Bi3As5Te6 (Pm) by r²SCAN -> conventional cell volume 426.1 Å³, number of atoms in the cell 14
Li-Zr-Rh-Sn compound LiZrRhSn (F-43m) by HISS -> cell volume 261.8 Å³, number of atoms in the cell 16
Hf3Ge3N8 (C2) by r²SCAN -> cell volume V 347.8 Å³, number of formula units Z 2
Sc-Pt-Ag compound ScPt₂Ag (P4/mmm) by r²SCAN -> cell volume 65.20 Å³, number of atoms in the cell 4